Li5TlO4 (space group P42/nmc), Tl on Li's site, site 8f at 0.12 0.88 0.25
functional: r2SCAN with HSE06 band edges
remark: further charges may be stable
zero-phonon line for hole capture in charge state +1: 2.11 eV
reorganisation energy λ for hole capture by a centre of charge +1: 0.69 eV
average phonon energy for hole capture in charge state +1: 58 meV
Huang–Rhys factor (lower bound) for hole capture in the +1 charge state: 11.9
classical barrier for nonradiative hole capture in charge state +1: 0.72 eV
emission peak energy for radiative hole capture in charge state +1: 1.41 eV

hexagonal Sc₃Zr (space group No. 194)
functional: r²SCAN
cell volume per atom: 24.3 Å³ per atom